Computed values

crystal; symmetry; theory; result
CsTl2NpBr8; P2/m; r²SCAN+U; "μ_0M 0.047 T; spin polarization at the Fermi level 28 %"
SnRu2Ta2Te; I-42d; DD-r²SCANH with spin-orbit coupling; calculated band gap 1.13 eV